DFT results

According to DFT (r2SCAN), Sc4MgPd5 (P4/mmm) has a reflectance (450 nm) of 27 %, a reflectance (550 nm) of 46 %, a reflectance (633 nm) of 64 % and a reflectance (650 nm) of 66 %.
According to DFT (r2SCAN), body-centered cubic molybdenum has a reflectance (450 nm) of 60 %, a reflectance (550 nm) of 59 %, a reflectance (633 nm) of 60 % and a reflectance (650 nm) of 59 %.
According to DFT (r2SCAN), LaRh2B2N (I4/mmm) has a reflectance (450 nm) of 50 %, a reflectance (550 nm) of 49 %, a reflectance (633 nm) of 47 % and a reflectance (650 nm) of 47 %.
At the DFT (r2SCAN) level, BaAg2P4 (Fddd) shows a reflectance (450 nm) of 41 %, a reflectance (550 nm) of 36 %, a reflectance (633 nm) of 34 % and a reflectance (650 nm) of 33 %.
At the DFT (r2SCAN) level, Mg2IrZn (Pmmn) shows a reflectance (450 nm) of 57 %, a reflectance (550 nm) of 61 %, a reflectance (633 nm) of 61 % and a reflectance (650 nm) of 61 %.
According to DFT (r2SCAN), RhSi (Pnma) has a reflectance (450 nm) of 50 %, a reflectance (550 nm) of 44 %, a reflectance (633 nm) of 42 % and a reflectance (650 nm) of 42 %.
At the DFT (r2SCAN) level, Ti3AlC (Cmcm) shows a reflectance (450 nm) of 45 %, a reflectance (550 nm) of 49 %, a reflectance (633 nm) of 50 % and a reflectance (650 nm) of 50 %.
At the DFT (r2SCAN) level, In2Ta2NbSe6 (R32) shows a reflectance (450 nm) of 37 %, a reflectance (550 nm) of 36 %, a reflectance (633 nm) of 32 % and a reflectance (650 nm) of 32 %.